With HSE06 hybrid DFT, we obtain for a (100)-oriented surface of ordered Cd0.4Zn0.6S0.6Se0.4 (Imm2) (film thickness 4.0 Å) a specific surface energy of 0.30 J/m2.

With r2SCAN meta-GGA, we obtain for a (101)-oriented surface of KY(TeO3)2 (Pnma) a specific surface energy of 0.34 J/m2.

With HSE06 hybrid DFT, we obtain for the (100) surface of YFeF6 (C2/m) (13.1 Å film) (remark: doubtful: it includes the strain energy of another functional's geometry) a specific surface energy of 0.95 J/m2.

Calculations on a (110)-oriented surface of Li2EuGeS4 (I-42m) (outermost layer a half-occupied layer of Li, subsurface S) with r2SCAN meta-GGA yield a specific surface energy of 0.58 J/m2.

With r2SCAN meta-GGA, we obtain for a (211)-oriented surface of LiGaSiSe4 (I-4) (remark: may be polar) a specific surface energy of 0.46 J/m2.

Calculations on the (01-12) surface of Cs3Tl2Cl9 (R-3c) (ending in half a plane of CsCl over 2 Cl) with r2SCAN+rVV10 yield a specific surface energy of 0.29 J/m2.

With r2SCAN meta-GGA, we obtain for a (001)-oriented surface of Y2Cu(SO4)2(TeO3)2 (P-1) (outermost layer Y, subsurface O) a specific surface energy of 0.69 J/m2.

Calculations on a (100)-oriented surface of C7H9Cl4Hg2NO (P-1) (outermost layer H, subsurface Cl, O, H, Cl, C, H and HgC3H3) with r2SCAN+rVV10 yield a specific surface energy of 0.19 J/m2.